Calculated properties

* Ni8Al2P [#71]: r2SCAN orbital-resolved DOS at EF for Ni 3d (eV⁻¹ per Ni atom) 0.56, orbital-resolved DOS at EF for Al 3p (eV⁻¹ per Al atom) 0.27, orbital-resolved DOS at EF for P 3p (eV⁻¹ per P atom) 0.27
* ZrTiPdIn [#99]: r2SCAN (remark: metallic, and in good metals electrons carry most of the heat) Wiedemann–Franz estimate of the electron thermal conductivity in PBEsol at room temperature 20 W m⁻¹ K⁻¹, bulk-to-shear modulus ratio 3.08, P-wave velocity VP 4.55 km s⁻¹, transverse sound velocity 2.16 km s⁻¹, average sound velocity 2.43 km s⁻¹, Debye temperature (ΘD) 273 K, minimum lattice thermal conductivity κ_min 0.70 W m⁻¹ K⁻¹
* LaNiGa [#14]: r2SCAN average volume of lanthanum atoms by Bader partitioning 23.3 Å3, average volume of nickel atoms by Bader partitioning 17.8 Å3, average volume of gallium atoms by Bader partitioning 21.1 Å3
* SrCa8Sb6 [#148], electrons: r²SCAN + spin-orbit coupling largest ratio of power factor to scattering time at room temperature 15 ×10¹⁰ W/(m K² s), largest ratio of power factor to scattering time at 600 K 28 ×10¹⁰ W/(m K² s), largest ratio of power factor to scattering time at 900 K 37 ×10¹⁰ W/(m K² s)
* Ti5Ru4Al [#123]: r2SCAN second-order elastic constant C33 264.3 GPa, second-order elastic constant C44 98.65 GPa, νH 0.282, polycrystalline P-wave velocity 6.609 km s⁻¹, transverse elastic wave velocity in the polycrystal 3.642 km s⁻¹, elastic Debye temperature θD 493.3 K
* MoO2Cl2·H2O [#31], electrons: r²SCAN + spin-orbit coupling Seebeck coefficient (1e+18 cm⁻³ doping, 900 K) -815 uV/K, Seebeck coefficient (1e+19 cm⁻³ doping, 900 K) -616 uV/K, Seebeck coefficient (1e+20 cm⁻³ doping, 900 K) -418 uV/K, Seebeck coefficient (1e+21 cm⁻³ doping, 900 K) -214 uV/K
* Pt2Si3 (10-10) surface [#194], top layer a half layer of Si, then PtSi: r2SCAN out-of-plane displacement of outer silicon atoms (positive away from the slab centre) -0.45 Å
* Cs2Ce2USe6 [C2/m]: r²SCAN+rVV10 atomic volume 37.0 Å³ per atom
* Mn3Fe9O16 [#8]: the RPA on the spins' coupling (on r²SCAN+U's orbitals) RPA energy difference ΔE = E(AFM) − E(FM) -146 meV per magnetic atom
* ordered SbSeI0.75Cl0.25 [#8]: r²SCAN+D3(BJ) ρ_calc 5.260 g cm⁻³, ⟨dNN⟩ 2.878 Å, lattice parameter along the a axis 26.76 Å, cell length b 4.091 Å, c 7.058 Å, lattice angle β of the conventional cell 95.00 deg
* Hf2ON2 [P1]: r2SCAN conduction-band effective mass at 21° from [101] 0.63 m₀, electron effective mass at 12° from the normal to the ac plane 0.66 m₀, me* at 19° from c 0.70 m₀
* NdSmGeI2 [P3m1]: HSE06 (remark: 4f levels left out) calculated monolayer band gap 0.50 eV
* GaTiSnCl6 [#5]: r²SCAN+U+rVV10 calculated band gap Eg 1.56 eV
* Cs3Cu2CdCl9 [#164]: r²SCAN+rVV10 minimum copper–chlorine bond distance d_min 2.45 Å, minimum cadmium–chlorine bond distance d_min 2.61 Å, minimum cesium–chlorine bond distance d_min 3.51 Å
* CrNi3Sb4 [P-3m1]: r2SCAN (remark: the magnetic order is undecided) magnetic moment 0.46 μB/atom
* ordered BaAu2Ge1.5Si0.5 [#115]: r2SCAN resistivity × MFP, worst axis 33.5 ×10⁻¹⁶ Ω m²
* chalcopyrite CdSnP2 [I-42d]: derived from r²SCAN+rVV10 and from the RPA on formation and cohesion (on r²SCAN's orbitals) RPA heat of formation per unit volume 1.09 kJ/cm³
* Y2Ir2In [#71]: r2SCAN orbital-resolved DOS at EF for Y 4d (eV⁻¹ per Y atom) 0.60, orbital-resolved DOS at EF for Ir 5d (eV⁻¹ per Ir atom) 0.58, orbital-resolved DOS at EF for In 5s (eV⁻¹ per In atom) 0.059, orbital-resolved DOS at EF for In 5p (eV⁻¹ per In atom) 0.59
* CaSO4 [#181]: r2SCAN vibrational Helmholtz energy A_vib at 50 K 91 meV/atom, vibrational Helmholtz energy A_vib at 100 K 89 meV/atom, vibrational Helmholtz energy A_vib at 200 K 80 meV/atom, vibrational Helmholtz energy A_vib at 298 K 64 meV/atom, vibrational Helmholtz energy A_vib at 600 K -15 meV/atom, vibrational Helmholtz energy A_vib at 1000 K -171 meV/atom
* Cs2BiCu3F11 [#8]: HSE06 calculated band gap Eg 4.36 eV
* BaTe2O6 [Cmcm], electrons: HSE06 + spin-orbit coupling largest ratio of power factor to scattering time at room temperature 4.9 ×10¹⁰ W/(m K² s), largest ratio of power factor to scattering time at 600 K 14 ×10¹⁰ W/(m K² s), largest ratio of power factor to scattering time at 900 K 23 ×10¹⁰ W/(m K² s)
* YbPo [#225]: r2SCAN ρ_calc 9.40 g cm⁻³, E_coh per atom 3.60 eV per atom, DOS at the Fermi level 0.21 per eV per atom
* GaAs/In0.125Al0.875As0.875P0.125 heterostructure (substrate: GaAs(001)): HSE06 + spin-orbit coupling CBO (second layer relative to the first layer) 0.100 eV, VBO (first layer relative to the second layer) 0.500 eV, calculated bandgap of the first layer 1.304 eV, calculated bandgap of the second layer 1.904 eV
* NaNpH2Cl8 [P-1]: r²SCAN+rVV10 energy above hull (E_hull) 15 meV/atom, E_coh per atom 3.26 eV per atom, ρ_calc 3.02 g cm⁻³, formation energy E_f calculated with spin–orbit coupling (SOC) -1.505 eV per atom
* CrAl5 [#167]: r2SCAN orbital-resolved DOS at EF for Cr 3d (eV⁻¹ per Cr atom) 0.95, orbital-resolved DOS at EF for Al 3p (eV⁻¹ per Al atom) 0.14
* Cu7Si2 [#164]: r2SCAN L* (CIELAB colour) 70, color coordinate a* 2, b* value -10, CIELAB chroma C* 10
* CuGaOS [#14]: r2SCAN atomic volume 16.8 Å³ per atom
* La3Mo2O10 [#1]: r²SCAN+U energy above hull (E_hull) 47 meV/atom, ρ_calc 5.93 g cm⁻³
* Si1−xGex (x = 0.90625)/Ge heterostructure (substrate: Ge(001)): HSE06 + spin-orbit coupling CBO (second layer relative to the first layer) -0.000428 eV, VBO (first layer relative to the second layer) -0.0603 eV, calculated bandgap of the first layer 0.776 eV, calculated bandgap of the second layer 0.716 eV
* ordered Ba0.5Sr0.5Ga2O4 [#162], using the BaSrAl4O8 cell parameters: PBEsol calculated direct band gap 3.069 eV
* KBi2CuS4 [Cmc21], Mg on Cu's site: r²SCAN with HSE06 band edges donor level (+/0) above Ev 1.50 eV, donor level (+/0) below Ec 0.00 eV
* SrNi2Sn2O7 [#139]: r²SCAN+U formation energy per atom -1.90 eV per atom